When C14H10Cl2N4 [C2/c] is calculated with r2SCAN+rVV10, the avg. Bader vol. (C) is 10.1 Å³, the avg. Bader vol. (H) is 5.7 Å³, the avg. Bader vol. (N) is 14.4 Å³ and the avg. Bader vol. (Cl) is 28.9 Å³.
We ran HSEsol on rock-salt LiCl and found that its static ε_r is 12. In experiments on it, the static permittivity is 11 (single crystal, 293 K, at 1 MHz).
We ran r2SCAN+rVV10 on a-Ge36S22Se42 (remark: a learned potential made the glass; this method failed its lab check; its conductivities tend to be low) and found that its 100 K thermal conductivity by the Allen-Feldman (AF) method is 0.142 W/(m·K), its 150 K thermal conductivity by the Allen-Feldman (AF) method is 0.154 W/(m·K), its 200 K thermal conductivity by the Allen-Feldman (AF) method is 0.160 W/(m·K), its 250 K thermal conductivity by the Allen-Feldman (AF) method is 0.163 W/(m·K), its 400 K thermal conductivity by the Allen-Feldman (AF) method is 0.166 W/(m·K) and its 500 K thermal conductivity by the Allen-Feldman (AF) method is 0.167 W/(m·K).
When K3CoO3 [P63/m] is calculated with HSE06, the magnitude of the largest Co magnetic moment within atomic spheres is 2.72 μB and the magnitude of the largest O magnetic moment within atomic spheres is 0.32 μB.
We ran r2SCAN, against HSE06's band edges on Bi on Hf's site in HfZrO4 [P21/c] and found that its depth of the donor charge transition level from the CBM is 3.46 eV, its acceptor level above the VBM is 1.91 eV and its ionisation energy of the defect's deepest level with respect to the closer band edge is 1.91 eV.
We ran r2SCAN on TiTaZn4 [F-43m] and found that its electric field gradient V_zz at Ti is -0.76 ×10²¹ V/m², its EFG asymmetry (Ti) is 0.00, its magnitude of the Ti quadrupole coupling constant is 4.57 MHz, its highest Ti NQR frequency is 0.978 MHz, its electric field gradient V_zz at Ta is -6.73 ×10²¹ V/m² and its EFG asymmetry (Ta) is 0.00.
When CrNi2Pt [P4/mmm] is calculated with r2SCAN, the density of states at the Fermi level with spin-orbit coupling is 0.88 per eV per atom and the cohesive energy per atom with spin-orbit coupling (SOC) is 4.60 eV atom⁻¹.
We ran PBEsol on MgCO3 [P321] (ε_[0001] = -2%, uniaxial) and found that its lowest optical-branch frequency at the BZ center (negative for an imaginary mode) is 129.1 cm^-1, its mean κ_lat (T = 300 K) is 9.807 W/(m·K), its lattice thermal conductivity perpendicular to the c axis at 300 K is 10.27 W/(m·K), its phonon thermal conductivity along the c-axis at 300 K is 8.884 W/(m·K) and its average κ_L at 300 K (isotopically pure) is 9.911 W/(m·K). In experiments on unstrained MgCO3 (magnesite, R-3c), the thermal conductivity is 5.82 W/(m K) (298 K, natural) and the thermal conductivity is 5.83 W/(m K).
When fluorine on the oxygen site (FO) in Si2N2O [Cmc2_1] is calculated with HSE06, the metastable ε(0/+) − E_v is 4.51 eV, the metastable E_c − ε(0/+) is 2.10 eV, the metastable ε(−/0) − E_v is 3.26 eV and the metastable E_c − ε(−/0) is 3.35 eV.
We ran r2SCAN+rVV10 on Ba3Bi2Sb4 [C2/m] and found that its free-carrier plasma energy without interband screening is 2.55 eV, its smallest principal Drude plasma energy ħω_p is 1.15 eV, its ħω of the lowest plasmon is 10.89 eV, its solar-weighted absorptance of an optically thick sample is 52 %, its visible light transmission (VLT) through a 10 nm film is 31 % and its hyperbolic bandwidth is 0.00 eV.
We ran vdW-DF-cx on Sc5Si3 [P6_3/mcm] and found that its V/N is 19 Å^3/atom.
We ran sX-LDA on BaCdB2O5 [C2] (constrained to the BaMgB2O5 lattice) and found that its calculated E_g is 4.4 eV.
When Sc2BiSe [R3m] is calculated with r2SCAN, the unscreened plasma frequency is 2.78 eV, the rms band velocity at the Fermi level is 3.45 ×10⁵ m/s, the product of electrical resistivity ρ and carrier mean free path λ is 22.3 ×10⁻¹⁶ Ω m², the lowest Drude plasma frequency is 1.76 eV, the maximum plasma energy ħω_p is 3.17 eV and the resistivity–mean free path product along the best axis is 17.6 ×10⁻¹⁶ Ω m².
We ran PET-MAD-S 1.6 (machine-learned potential) on Rb5BrI4 [I4/mmm] and found that its V/N is 49 Å^3/atom.
When MnRhPt14 [Amm2] is calculated with r2SCAN, the magnetic moment is 0.0 μB/atom.
When Ba3S2Se [P-3m1] (constrained to the Pb3S2Se lattice) is calculated with HSE06, the calculated E_g (direct) is 2.367 eV.